hexagonal Hg₃NiY₁₀ (P6₃/mmc) | PBE | cell volume (Z = 2) 777.3 Å³
zinc-blende AsGa | LDA | cell volume (8 atoms) 177.6 Å³